Computed values

monoclinic lithium metaborate (#15) was studied in HSE06+BSE, where its binding energy E_bind of the lowest momentum-direct exciton equals 1.544 eV and its n(589 nm) with excitonic effects equals 1.591.
tetragonal YU₂N₂S₃ (#139) was studied in r2SCAN, where its E_f equals -2.00 eV atom⁻¹.
ZnS0.4375Te0.5625/AlAs0.3125P0.5625Sb0.125 on Ge(110) was studied in HSE06 + spin-orbit coupling (remark: this method failed a lab check: barrier for electrons), where its electron barrier from ZnS₀.₄₃₇₅Te₀.₅₆₂₅ into AlAs₀.₃₁₂₅P₀.₅₆₂₅Sb₀.₁₂₅ equals -0.388 eV.
tetragonal NaBe₄As₃ (#123) was studied in LDA (remark: doubtful: the gap is so narrow that the bands may be crossed or inverted), where its computed smallest direct gap equals 1.048 eV.